Calculated properties

Calculations on a (211)-oriented surface of A15 InNb<sub>3</sub> (top layer Nb, then NbIn) with r2SCAN yield an azimuthally averaged tensile surface stress of 1.6 N/m.
With r2SCAN, we obtain for the (110) surface of Nb6MnRh (Pm-3) (ending in half a plane of Nb over 2 Nb and MnRh) an azimuthally averaged tensile surface stress of 1.7 N/m.
With r2SCAN, we obtain for the (101) surface of TbZn3 (Pnma) (ending in TbZn over Zn) an azimuthally averaged tensile surface stress of 0.7 N/m.
With r2SCAN, we obtain for the (101) surface of Sc4AsSe4 (I4/m) (ending in Se over Sc) an azimuthally averaged tensile surface stress of 0.0 N/m.
Calculations on a (100)-oriented surface of orthorhombic Ni<sub>3</sub>Sb (top layer Ni<sub>3</sub>Sb, then Ni<sub>3</sub>Sb) with r2SCAN yield an azimuthally averaged tensile surface stress of 3.6 N/m.
With r2SCAN, we obtain for a (01-12)-oriented surface of BiSr<sub>4</sub>O<sub>6</sub> (R-3c) (top layer a half-occupied layer of Bi, then O) an azimuthally averaged tensile surface stress of 1.1 N/m.
Calculations on a (111)-oriented surface of B2 RuHf (Pm-3m) (top layer a half-occupied layer of Ru, then Hf) with r2SCAN yield an azimuthally averaged tensile surface stress of 2.6 N/m.
With r2SCAN, we obtain for a (010)-oriented surface of OsUB<sub>4</sub> (Cmmm) (top layer U, then 2 B) an azimuthally averaged tensile surface stress of 4.2 N/m.
Calculations on a (10-10)-oriented surface of IrLi<sub>2</sub>Si<sub>3</sub> (P6<sub>3</sub>/mmc) (top layer Li<sub>2</sub>Si, then 2 Si) with r2SCAN yield an azimuthally averaged tensile surface stress of 0.2 N/m.